Compound & Space group & Theory & Result \\
\hline
Ag2Cr2O7 & P-1 & r²SCAN & electronic part of the relative permittivity (ε_el) 5.91; phonon contribution to the static permittivity 4.19; refraction index 2.43; birefringence magnitude 0.308; sub-gap reflectivity R 0.174; electronic polarisability 21.6 Å³ per formula unit \\
cubic Ti6IrSn & Pm-3 & r²SCAN & abs(m_spin) on Ti (SOC) 0.16 μB \\
Mn2(PO4)Cl & Pna21 & r²SCAN+U & rigidity modulus 28.6 GPa; elastic modulus (E) 76.5 GPa; lateral contraction ratio ν 0.34; D_calc 3.51 g/cc; bulk modulus (K) 77.4 GPa; universal anisotropy index A^U 0.16 \\
monoclinic GdMnTeO6 & C2/c & r²SCAN+U & abs(m_spin) on Gd (SOC) 6.84 μB; abs(m_spin) on Mn (SOC) 3.36 μB; net spin moment with SOC 10.97 μB per formula unit \\